Computed values

## TaNb3Pt (#8)
optB88-vdW results
remark: doubtful: it includes the strain energy of another functional's geometry
alloy formation enthalpy from the C2/m parent compounds Nb4Pt and Ta4Pt: -4.958 meV per atom